r2SCAN+rVV10 gives RbAgPu2S4 (space group Cmcm) an occupation n_4p per Rb atom of 6.0, an occupied Rb 4p band centre relative to the VBM of -11.41 eV, an occupation n_4d per Ag atom of 9.7, an occupied Ag 4d band centre relative to the VBM of -4.91 eV, an occupation n_6d per Pu atom of 2.0 and an occupation n_5f per Pu atom of 5.3.
hybrid DFT (HSE06) gives Al6GaSb3As4 (space group R3m) a conduction-band effective mass of 0.11 m0.